Computed values

DFT-r2SCAN predicts that La2Ir3Al in R-3m has a K_0 of 148 GPa.

DFT-r2SCAN predicts that ErTaO4 in C2/c has a ratio of bulk to shear moduli (K/G) of 2.15, a longitudinal speed of sound of 5.43 km/s, a sound velocity v_T (shear mode) of 2.91 km/s, an average elastic wave velocity v_m of 3.25 km/s, a Debye temperature (Θ_D) of 423 K and a theoretical minimum κ_L of 1.2 W/mK.

r2SCAN+rVV10 predicts that Ba3Cu2Zn2As4 in P-3m1 (at T = 300 K) has a lattice heat conductivity of 3.4 W/mK, a k_L (no isotope scattering) of 3.4 W/mK, a κ_ph with boundary scattering for 100 nm grains of 2.3 W/mK, a phonon thermal diffusivity of 2.1 mm²/s, an isochoric heat capacity per unit volume of 1.65 MJ/(m³ K) and a heat-capacity-weighted anharmonic linewidth (% of frequency) of 2.0.

DFT-r2SCAN predicts that Ba4HgIn in P4/mmm has a Ba–Hg nearest-neighbor distance of 3.58 Å and a Ba–In nearest-neighbor distance of 3.63 Å.